First-principles data

Within r2SCAN meta-GGA, Ti5Ta5Nb2 (P-1, triclinic) is found to have an average Bader volume of Ti of 12.7 Å3, an average Bader volume of Ta of 21.8 Å3 and an average Bader volume of Nb of 19.6 Å3.
Within r2SCAN+U, La4MgMn3O12 (P-1, triclinic) is found to have an average Bader volume of La of 17.4 Å3, an average Bader volume of Mg of 4.4 Å3, an average Bader volume of Mn of 7.1 Å3 and an average Bader volume of O of 12.0 Å3.